Task: estimate the r2SCAN result for Hf$_2$Ni$_5$N (space group No. 63) (remark: the magnetic order is undecided).
Answer: magnetic moment 1.06 μB/formula unit

Task: estimate the WC result for Cs$_2$MnF$_2$Cl$_4$ (space group No. 139) (remark: other calculations of this phase find no net moment).
Answer: magnetic moment per formula unit 3.00 μB

Q: What does r2SCAN give for MnVSe$_2$ (space group No. 160)?
A: The total magnetic moment is 0.00 μB/formula unit.

Q: What does r2SCAN give for Cd2MnSiO6 (space group Fm-3m) (remark: not the ground state)?
A: The total magnetic moment per formula unit is 3.0 μB.

Task: estimate the r2SCAN+rVV10 result for Ba(IO$_3$)$_2$·H$_2$O (space group No. 2).
Answer: total magnetic moment 0.00 μB per formula unit

Task: estimate the r2SCAN result for Ba$_2$OTe (space group No. 129).
Answer: total magnetic moment 0.00 μB per formula unit

Task: estimate the r2SCAN result for Gd$_3$In$_5$O$_{12}$ (space group No. 187) (remark: the magnetic order is undecided).
Answer: total magnetic moment per formula unit 21.0 μB

Q: What does PBEsol give for ScInGaCrO6 (space group R3) (remark: another spin order may be lower)?
A: The magnetic moment is 3.0 μB/formula unit.

Q: What does r2SCAN give for Ca$_4$GdO(BO$_3$)$_3$ (space group No. 8)?
A: The magnetic moment is 7.00 μB per formula unit.

Q: What does r2SCAN give for CdSeO$_4$ (space group No. 63)?
A: The magnetic moment is 0.00 μB per formula unit.

Task: estimate the r2SCAN result for Co$_4$Be$_3$B (space group No. 123).
Answer: magnetic moment 0.00 μB per formula unit

Task: estimate the PBE result for FeS (space group No. 166).
Answer: magnetic moment per formula unit 0.00 μB